Simulation summary

monoclinic MgGaAlGe (magnesium gallium aluminum germanide) in Pm by r2SCAN -> reflectivity (450 nm) 78 %, reflectivity (550 nm) 76 %, reflectivity (633 nm) 74 %, reflectivity (650 nm) 73 %
orthorhombic MgAg7Zn2Sb2 (magnesium silver zinc antimonide) in Cmmm by r2SCAN -> ε_2 at 3 eV excluding the intraband (Drude) term 11, ε_2 at 5 eV excluding the intraband (Drude) term 4.1
orthorhombic K3Na2SnP3 (potassium sodium tin phosphide) in Cmce, V(Na), site 8d at 0.08 0 0 by r2SCAN+rVV10 with HSE06 band edges (remark: further charges may be stable) -> N_unpaired (q = 0) 1, N_unpaired (q = -1) 0.00
orthorhombic strontium zirconium oxide in Pnma, Al(Zr) by r2SCAN with HSE06 band edges (remark: further charges may be stable) -> zero-phonon transition energy for electron capture by the q = 0 defect 4.18 eV, Franck-Condon shift d_FC for capture of an electron by a center of charge 0 1.21 eV, mean phonon energy of the q → q − 1 electron-capture transition with q = 0 54 meV, lower bound on the Huang–Rhys factor S for electron capture in charge state 0 22.3, classical activation energy for non-radiative electron capture by a centre of charge 0 1.81 eV, E_em (radiative e⁻ capture, initial charge 0) 2.96 eV
Mg6AgIn2 in C2/m by r2SCAN -> maximum ρλ over the transport axes 13.1 ×10⁻¹⁶ Ω m²
orthorhombic intermetallic V5Ru in Cmmm by HSE03+SOC -> DOS near E_F (about ±0.2 eV) 0.755 states/eV per atom
rhombohedral ScSb3Te6 in R-3m, p-type transport by HSE06+SOC -> S at carrier concentration 1e+18 cm⁻³ and T = 300 K 516 uV/K, S at carrier concentration 1e+19 cm⁻³ and T = 300 K 323 uV/K, S at carrier concentration 1e+20 cm⁻³ and T = 300 K 170 uV/K, S at carrier concentration 1e+21 cm⁻³ and T = 300 K 56 uV/K
monoclinic Ca2CuGe (calcium copper germanide) in P21/m by r2SCAN -> density of states at the Fermi level 0.50 per eV per atom